formula & symmetry & measured & method & remark & formation energy [eV/atom] \\
\hline
Mg7Cu17O24 & No. 25 & - & r2SCAN+U & - & -1.4 \\
Al8Co4Hf & No. 139 & - & r2SCAN meta-GGA & - & -0.4 \\
TaV2Si2 & No. 127 & - & DFT (PBEsol) & - & -0.5 \\
Na2ZrBr6 & P-31m & - & r2SCAN+rVV10 & - & -1.7 \\
Pt12PdMn3 & No. 123 & - & r2SCAN meta-GGA & - & -0.4 \\
NiZr2GeSi & No. 12 & - & r2SCAN meta-GGA & - & -0.9 \\
LiGeAsO5 & No. 2 & - & r2SCAN meta-GGA & - & -1.7 \\
In2RuNi & No. 123 & - & r2SCAN meta-GGA & - & -0.1 \\
C12H20ClN5 & No. 2 & - & r2SCAN+rVV10 & - & -0.1 \\
Ta2Ti & No. 136 & - & r2SCAN meta-GGA & - & 0.0 \\
WEuO4 & No. 88 & - & PBE+D3 & D3 may have made this false & -2.7 \\
AgPSe4 & C2/c & - & r2SCAN+rVV10 & - & 0.0 \\
AlCuNiTi & No. 216 & - & r2SCAN meta-GGA & - & -0.5 \\
V3NbC4 & No. 221 & - & DFT-LDA & - & -0.5 \\
CaLa2Sb2 & P4/mbm & - & r2SCAN+rVV10 & - & -1.3 \\
Au2Cs6OBr2 & No. 12 & - & r2SCAN+rVV10 & - & -1.1 \\
ZrLa2CaO6 & No. 148 & - & MACE-MPA-0 (machine-learned potential) & - & -3.5 \\
Nb2AuAl & I4/mmm & - & HSE06 hybrid DFT & - & -0.4 \\
Zr3YO3N3 & No. 199 & - & r2SCAN meta-GGA & - & -2.7 \\
VPtS2 & No. 166 & - & r2SCAN meta-GGA & - & -0.8 \\
In4Hf2WO12 & P1 & - & SCAN & doubtful: it includes the strain energy of another functional's geometry & -2.4 \\
Sr2Cu2Ga & Immm & - & r2SCAN meta-GGA & - & -0.2 \\
Cd2Na2F4BrCl & No. 107 & - & SevenNet-0 (machine-learned potential) & - & -2.0 \\
AlAuSe2 & No. 13 & - & HSE06 hybrid DFT & - & -0.6 \\
NaTl2PuF6 & C2/m & - & r2SCAN meta-GGA & - & -3.0 \\
Al2V3C & No. 213 & - & r2SCAN meta-GGA & - & -0.5 \\
perovskite OsSrO3 & No. 62 & - & r2SCAN meta-GGA & - & -1.9 \\
SnPdSe3 & No. 11 & - & DFT-LDA & doubtful: it includes the strain energy of another functional's geometry & -0.3 \\
FeBiSrO4 & No. 11 & - & r2SCAN+U & - & -1.9 \\
ZnSe & P63/mmc & ZnSe (F-43m): formation enthalpy = -38 kcal/mol, or -0.824 eV/atom (298 K) & RPA@r2SCAN & - & -0.6 \\
Pd2SSe & P-4m2 & - & TM & - & -0.2 \\
PtIn7 & Fm-3m & - & MACE-MPA-0 (machine-learned potential) & - & 0.0 \\